First-principles data

When C15H10Br4N2 in P-1 is calculated with r2SCAN+rVV10 shifted to the HSE06 gap, the n(589 nm) at 55° from the a axis is 1.79, the n(589 nm) at 35° from the a axis is 2.01 and the 589 nm refractive index for polarization 14° off the c-axis is 2.02.

We ran DFT-r2SCAN on tetragonal Sc2Au2In in P4/mbm and found that its volume is 20 Å3/atom.

When the (100) surface of PtCu3Zn in C2/m (8.2 Å film) is calculated with DFT-r2SCAN, the workfunction is 4.3 eV.

When alpha-TiNI in Pmmn is calculated with HSE06 + SOC, the undoped electrical conductivity over relaxation time at 300 K is 0.00023 ×10¹⁸ per Ω m s, the undoped electrical conductivity over relaxation time at 600 K is 0.053 ×10¹⁸ per Ω m s and the undoped electrical conductivity over relaxation time at 900 K is 0.42 ×10¹⁸ per Ω m s.

We ran r2SCAN+rVV10 on amorphous Al2O3 (remark: a learned potential made the glass) and found that its glass-limit thermal conductivity at 300 K from Cahill's formula is 1.4 W/mK, its Cahill–Pohl κ_min(T → ∞) is 1.9 W/mK, its longitudinal acoustic velocity is 8.15 km/s and its S-wave velocity is 4.42 km/s.

When a film of TaRu (110) (P4/mmm) on AlO2H (100) (Pnma) is calculated with r2SCAN+rVV10 (remark: this method failed a lab check: work of separation), the ideal work of separation (W_sep) is 1.29 J m-2.

We ran r2SCAN+rVV10 with HSE06 band edges on P63/mmc Os(10-10) on Fd-3m Ge(100) (remark: this method failed a lab check: a barrier's change between two metals on one substrate) and found that its n-type Schottky barrier is 0.516 eV and its p-type Schottky barrier is 0.155 eV. In the lab, Os on Ge shows a Schottky barrier for electrons of 0.4 eV (300 K, n-type, highest reported value).

When tetragonal Na2CuPS4 in I-42m is calculated with HSEsol, the volume is 21 Å3/atom.

We ran r2SCAN+rVV10 on triclinic C20H22Br2N2O2 in P-1 and found that its G-modulus is 5.1 GPa, its Young's modulus (Y) is 13.8 GPa, its Poisson coefficient is 0.34, its theoretical density is 1.72 g/cm^3, its modulus of hydrostatic compression is 13.3 GPa and its universal anisotropy index (5G_V/GR + KV/KR − 6) is 3.4.

When MgPd8Te2 in C2/m is calculated with DFT-r2SCAN, the elastic tensor component C11 is 99.6 GPa, the elastic tensor component C12 is 87.1 GPa, the elastic tensor component C13 is 88.9 GPa, the elastic tensor component C22 is 160 GPa, the elastic tensor component C23 is 121 GPa and the elastic tensor component C33 is 218 GPa.

We ran DFT-r2SCAN on trigonal YAlIrO6 in P-31c and found that its ab-plane hole mass is 3.0 mₑ and its mh* along c is 2.5 mₑ.

We ran r2SCAN+rVV10 on a film of GeSe (100) (Pnma) on MgF2 (100) (P42/mnm) and found that its ideal work of separation (W_sep) is 0.22 J m-2, its smallest cross-interface atomic separation is 2.94 Å and its interface dipole is 0.01 eV.

We ran r2SCAN+rVV10 on monoclinic Rb2YPuSe4 in P2/m and found that its local magnetic moment on Pu is 4.82 Bohr magnetons.

We ran DFT (LDA) on tetragonal BaAl2GaSi in I4mm (remark: doubtful: it includes the strain energy of another functional's geometry) and found that its mixing enthalpy with respect to I4mm BaGa3Si and I4mm BaAl3Si is -21.80 meV per atom.

We ran DFT-r2SCAN on TbPdIn in P-62m and found that its wavelength at the reflectance minimum is 410 nm and its reflectivity at the dip is 43 %.

When the (10-10) surface of CoAg in P-3m1 (9.3 Å film) is calculated with DFT-HSE06, the calculated Eg is 0.0 eV.